DFT results

Within PET-OMat-S (machine-learned potential), Rh2MnSe6 (space group No. 12) is found to have a cell volume (Z = 2) of 340.8 Å³.

Within PET-OMAD-S (machine-learned potential), Mg6SeSTe4 (space group No. 12) is found to have a unit-cell volume of 559.6 Å³ and a number of atoms in the cell of 24.

Within DFT (r2SCAN), LiYF4 (space group I41/a) is found to have a conventional cell volume of 285.4 Å³ and a number of atoms in the cell of 24.

SrNi2As2 (space group No. 139) was studied in PET-OMat-S (machine-learned potential), where its cell volume V (10 atoms) equals 179.4 Å³ and its volume per atom equals 17.94 Å³.

ScLa (space group P-3m1) was studied in hybrid DFT (HSE06), where its volume of the conventional unit cell (Z = 2) equals 126.0 Å³ and its volume per atom equals 31.50 Å³.

Ti3Ta2V4WO20 (space group No. 8) was studied in r2SCAN+U, where its conventional cell volume equals 1490 Å³ and its number of atoms in the cell equals 120.

Within DFT (r2SCAN), GeTaO4 (space group No. 74) is found to have a conventional cell volume (Z = 8) of 695.0 Å³.

Within rVV10, TaWSe2Te2 (space group P3m1) is found to have a volume of the conventional unit cell of 148.7 Å³ and a number of formula units Z of 1.

LaMnSb2 (space group No. 129) was studied in r2SCAN+rVV10, where its unit-cell volume equals 211.0 Å³, its number of formula units Z equals 2 and its volume per atom equals 26.37 Å³.

BiSbO3 (space group No. 161) was studied in hybrid DFT (HSE06), where its unit-cell volume (hexagonal axes, Z = 6) equals 517.2 Å³.

Sr2MgMoN4 (space group No. 82) was studied in DFT (r2SCAN), where its unit cell volume equals 254.6 Å³ and its number of atoms in the cell equals 16.

TaWTe4 (space group No. 187) was studied in rev-vdW-DF2, where its cell volume (6 atoms) equals 157.2 Å³.

Within DFT (r2SCAN), Ta5FeRu6 (space group No. 71) is found to have a volume of the conventional unit cell of 368.9 Å³ and a number of atoms in the cell of 24.

InGa3Te4 (space group No. 186) was studied in r2SCAN+rVV10, where its unit cell volume equals 506.6 Å³ and its number of formula units Z equals 2.

Within r2SCAN+SOC, MoW2AlN4 (space group No. 156) is found to have a volume of the conventional unit cell of 91.27 Å³ and a number of formula units Z of 1.

Sn2ZrTiO6 (space group P4mm) was studied in MACE-MPA-0 (machine-learned potential), where its unit cell volume equals 151.2 Å³ and its number of atoms in the cell equals 10.